Computed values

CmBr4 (No. 2) by r2SCAN+rVV10 -> valence-band density-of-states effective mass 6.9 m_0, VB effective density of states at room temperature 4.5e+20 cm⁻³, spacing between the uppermost valence band and the next one of like spin 0.03 eV
CdIn2Se4 (P-42m), at 300 K by r2SCAN+rVV10 -> phonon thermal conductivity in the a direction inside one 100 nm grain 3.1 W m⁻¹ K⁻¹, grain-interior phonon thermal conductivity parallel to b at 100 nm grain size 3.1 W m⁻¹ K⁻¹, grain-interior phonon thermal conductivity parallel to c at 100 nm grain size 1.8 W m⁻¹ K⁻¹
Sm2(CN2)3 (No. 12), n-type carriers by HSE06 -> maximum power factor divided by relaxation time at room temperature 15 ×10¹⁰ W/(m K² s), maximum power factor divided by relaxation time at 600 K 28 ×10¹⁰ W/(m K² s), maximum power factor divided by relaxation time at 900 K 39 ×10¹⁰ W/(m K² s)
Li2MgCdHfO5 (No. 8) by r2SCAN -> density ρ 6.53 g/cm^3, formation energy ΔEcp relative to the most competing phases 50 meV atom⁻¹, cohesion energy 5.25 eV/atom
RbAlBr4 (No. 62) by r2SCAN+rVV10 -> formation energy -1.58 eV/atom
RaBe2N2 (No. 140) by r2SCAN shifted to the HSE06 gap -> calculated absorption edge offset above Eg 0.58 eV, direct absorption onset at α = 10 μm⁻¹ 3.02 eV, absorption coefficient at 589 nm from direct transitions 0.66 per μm, ideal solar cell efficiency for a 0.5 μm thick absorber with direct absorption only 15.2 %
VPd5Zn (No. 123) by PET-OMat-S (machine-learned potential) -> formation energy -0.26 eV/atom
Eu(TeO3)Br (No. 62) by r2SCAN -> site-projected magnetic moment of Eu 5.94 μ_B, site-projected magnetic moment of Br -0.05 μ_B
Ni2ScNbO6 (No. 129) by r2SCAN+U -> V/N 13.8 Å3/atom
Hf2Ni2Ir4B (I4/mmm) by r2SCAN -> avg. Im ε_inter for λ from 800 to 2500 nm 27
θ-Al2O3, Ag hopping between interstitial positions, 1+ charge state by r2SCAN (remark: The lowest form's or the saddle's largest moves, in the smaller cell and then in HSE06, add up to over 0.8 Å, so HSE06's value is less sure) -> energy barrier for migration along [0 1 0] 0.20 eV, upper limit on E_mig for (2 0 1) in-plane diffusion 2.77 eV, upper limit of the migration energy for three-dimensional diffusion 2.81 eV
TiO2(110) [P4_2/mnm]/GaSb(110) [F-43m] stack by r2SCAN+rVV10 -> interfacial work of separation 0.292 J/m2, minimum interfacial distance 1.89 angstrom, interface dipole 1.06 eV